Calculated properties

hybrid DFT (HSE06) gives La₂NTe (space group #129) a calculated energy gap including spin-orbit interaction of 0.00 eV. hybrid DFT (HSE06) predicts that Au₄Bi₃Sb (space group #221) has a calculated energy gap including spin-orbit interaction of 0.00 eV. DFT (r2SCAN) gives Y2Pt3AlSi4 (space group P-4m2) a calculated energy gap including spin-orbit interaction of 0.00 eV. hybrid DFT (HSE06) predicts that Pt5GaP (space group P4/mmm) has a calculated energy gap including spin-orbit interaction of 0.00 eV. hybrid DFT (HSE06) gives Sc₆Ge₂SiTe₃ (space group #12) a calculated energy gap including spin-orbit interaction of 0.00 eV. DFT (r2SCAN) predicts that GdPdSb₂ (space group #129) has a calculated energy gap including spin-orbit interaction of 0.00 eV. r2SCAN+rVV10 gives RbNaHg2Sb2 (space group P-3m1) a calculated energy gap including spin-orbit interaction of 0.00 eV. DFT (r2SCAN) predicts that Fe₂NiIr (space group #139) has a calculated energy gap including spin-orbit interaction of 0.00 eV. r2SCAN+rVV10 predicts that Ba₂CuSnS₅ (space group #36) has a calculated energy gap including spin-orbit interaction of 0.00 eV. DFT (r2SCAN) predicts that Sr₂Ir₂O₇ (space group #74) has a calculated energy gap including spin-orbit interaction of 0.00 eV. DFT (r2SCAN) predicts that Y₂Mg₃Au₂ (space group #12) has a calculated energy gap including spin-orbit interaction of 0.00 eV. r2SCAN+rVV10 gives USb (space group #166) a calculated energy gap including spin-orbit interaction of 0.00 eV. Measurements on USb (NaCl type, Fm-3m) find a band gap of 0 eV (metallic, no gap). DFT (r2SCAN) gives LaPt₂Sb₂ (space group #129) a calculated energy gap including spin-orbit interaction of 0.00 eV. DFT (r2SCAN) predicts that Ba₂Pd₃CuSb₄ (space group #115) has a calculated energy gap including spin-orbit interaction of 0.00 eV. hybrid DFT (HSE06) gives a random mixed crystal of CdₓZn₁₋ₓGeP₂ (x = 0.875) (space group #122) a calculated energy gap including spin-orbit interaction of 1.72 eV. DFT (r2SCAN) predicts that Sr2IrAgC (space group P4/mmm) has a calculated energy gap including spin-orbit interaction of 0.00 eV.